[the study of doping limits (r2SCAN, against HSE06's band edges)] LiCuMgSnS4 [I-4]: p-type doping limit above the VBM = 0.86 eV, upper limit of the Fermi level under n-type doping, measured down from the CBM = 0.66 eV, lower of the two doping limits, each measured into the gap from its band edge = 0.66 eV